Computed values

BeZnTe2 [Cm] by r²SCAN => unit-cell volume (Z = 4) 407.5 Å³, volume per atom 25.47 Å³
TcRb$_{2}$Cl$_{2}$I$_{4}$ [C2/m] by MACE-MPA-0 (machine-learned potential) => unit-cell volume (Z = 2) 727.6 Å³, volume per atom 40.42 Å³
Hf$_{3}$Ba$_{3}$Sb$_{2}$P$_{4}$ [P$\bar{1}$] by SevenNet-l3i5 (machine-learned potential) => unit-cell volume (Z = 1) 327.0 Å³
LaB$_{6}$ [Pm$\bar{3}$m] by GGA-PBE => unit-cell volume (Z = 1) 71.65 Å³, volume per atom 10.24 Å³
Sn$_{4}$Ni$_{3}$Pt$_{2}$ [P3m1] by r²SCAN => unit-cell volume 156.9 Å³, number of atoms in the cell 9, volume per atom 17.44 Å³
Cs2TaSBr5 [I4mm] by PET-OMat-S+D3(BJ) (machine-learned potential) => unit-cell volume (Z = 2) 612.8 Å³, volume per atom 34.05 Å³
ordered InAs$_{0.5}$P$_{0.5}$ [P$\bar{4}$m2] by MACE-MPA-0 (machine-learned potential) => unit-cell volume 112.3 Å³, number of atoms in the cell 4
rock-salt BaO by AFQMC => unit-cell volume (8 atoms) 169.6 Å³, volume per atom 21.20 Å³